Computed values

When FeCo (P-6m2) is calculated with PBEsol (remark: doubtful), the unit cell volume is 19.64 Å³ and the number of atoms in the cell is 2.